[PET-OMat-S (machine-learned potential)] Hg4 S1 Se2 Te1 (I-42m, tetragonal): bulk modulus B_0 = 40 GPa
[DFT (PBEsol)] Ge1 Sc1 Te1 (P4/nmm, tetragonal): bulk modulus B_0 = 74 GPa
[r2SCAN meta-GGA] Mo1 Zr3 (Imm2, orthorhombic): bulk modulus B_0 = 112 GPa
[DFT (PBEsol)] rock-salt InAs (Fm-3m): bulk modulus B_0 = 72 GPa; vs observed: bulk modulus 40.6 GPa (6-coordinate, high-pressure phase)